First-principles data

Pd2Cu2Zn3Sn (R-3m), compare: mixture; RPBE against the same mixture; energy in RPBE above the mixture of its competing phases 48 meV per atom